* orthorhombic AgScSrTe$_3$ in Pnma, No. 62: r²SCAN+rVV10 E above hull 0.0 meV per atom, energy of cohesion 4.12 eV atom⁻¹, density 5.94 g/cm^3, SOC-corrected formation energy -1.309 eV atom⁻¹
* ErBi2O4I in P4/mmm: r2SCAN (remark: 4f levels left out) E above hull 0.0 meV per atom, density 8.82 g/cm^3, SOC-corrected formation energy -2.020 eV atom⁻¹
* tetragonal BeSb$_2$Sn in I-42d, No. 122: r²SCAN+rVV10 E above hull 0.0 meV per atom, energy of cohesion 3.26 eV atom⁻¹, density 5.54 g/cm^3, SOC-corrected formation energy -0.024 eV atom⁻¹
* tetragonal Cs$_2$F$_4$Pd in P4/mmm, No. 123: r2SCAN E above hull 0.0 meV per atom, energy of cohesion 3.67 eV atom⁻¹, density 4.33 g/cm^3